First-principles data

We ran r2SCAN on cubic Ti6Ni7Ga16 [Fm-3m] and found that its electron phonon coupling lambda is 0.33, its three lowest branches share of lambda is 27 %, its superconducting temperature is 0.00 K, its superconducting temperature anisotropic is 0.00 K, its Sommerfeld coefficient with phonon enhancement is 29 mJ/(K² mol of formula units) and its states of both spins at Fermi level is 0.32 per eV per atom.
We ran r2SCAN+rVV10 on Nb3Te4(10-10) (P63/m)/TiC(100) (Fm-3m) and found that its work of separation is 1.32 J/m², its shortest distance across is 2.11 Å and its contact potential is -0.944 eV.
We ran HSE06 on tetragonal Pt8Pd2ZnHg [I4/mmm] (in the unit cell of Pt8Ni2ZnHg) and found that its calculated band gap is 0.00 eV.
We ran r2SCAN on N substituting for B (site 3 of 3) in GdB4 [P4/mbm] (1 in 32) and found that its substitution energy is 2.42 eV.
When trigonal LiHgGaF6 [P-31c] is calculated with r2SCAN+rVV10, the density is 5.98 g/cm³, the energy above competing phases is 3 meV/atom and the cohesive energy is 3.78 eV/atom.
When PaON [F-43m] is calculated with HSE06, the calculated least direct gap is 3.65 eV, the calculated band gap with spin-orbit coupling is 3.27 eV and the calculated least direct gap with spin-orbit coupling is 3.42 eV.
We ran r2SCAN on tetragonal PuFeC2 [P4/nmm] and found that its electrons per atom (filled shells, Pu 6d) is 2.3, its band centre from the Fermi level (filled shells, Pu 6d) is -4.03 eV, its electrons per atom (filled shells, Pu 5f) is 5.1, its band centre from the Fermi level (filled shells, Pu 5f) is -1.31 eV, its electrons per atom (filled shells, Fe 3d) is 6.6 and its band centre from the Fermi level (filled shells, Fe 3d) is -2.82 eV.
When rhombohedral Tl6CdF8 [R-3] is calculated with r2SCAN, the energy above hull is 33 meV/atom, the cohesive energy is 3.35 eV/atom, the density is 7.76 g/cm³ and the formation energy with spin-orbit coupling is -1.906 eV/atom.
We ran r2SCAN on tetragonal Ti2PdPtZn4 [P-4m2] and found that its width of hyperbolic range is 0.00 eV and its mean interband ε2 from 800 to 2500 nm is 30.
We ran PBEsol on trigonal HfW3C2As2 [P3m1] and found that its density of states within about 0.2 eV of the Fermi level is 0.451 states/eV per atom, its shear modulus (Hill average) is 72.04 GPa, its Young's modulus (Hill average) is 195.7 GPa, its elastic constant C11 is 284.5 GPa, its elastic constant C12 is 181.9 GPa and its elastic constant C13 is 204.4 GPa.
We ran Boltzmann equation in r2SCAN, with Al's mass set to 58.9 on MgAl2O4 spinel [Fd-3m] (temperature: 300, mass of: Al, mass: 58.9) and found that its mean lattice thermal conductivity at 300 K by the Boltzmann equation in r2SCAN, with one element's mass changed is 30.47 W/(m K), its lattice thermal conductivity in its best direction at 300 K by the Boltzmann equation in r2SCAN, with one element's mass changed is 30.47 W/(m K), its lattice thermal conductivity in its worst direction at 300 K by the Boltzmann equation in r2SCAN, with one element's mass changed is 30.47 W/(m K), its ratio of the best direction's lattice thermal conductivity to the worst's at 300 K by the Boltzmann equation in r2SCAN, with one element's mass changed is 1.00, its mean lattice thermal conductivity with one isotope of each element at 300 K by the Boltzmann equation in r2SCAN, with one element's mass changed is 30.66 W/(m K) and its mean width of the phonons, as a share of their frequency, at 300 K by the Boltzmann equation in r2SCAN, with one element's mass changed is 1.07 %.
We ran HSE06 on a chemically disordered alloy of Sc0.875Y0.125AlO3 [Pnma] and found that its calculated band gap with spin-orbit coupling is 6.56 eV, its calculated least direct gap is 6.79 eV and its calculated gap bowing is 1.30 eV.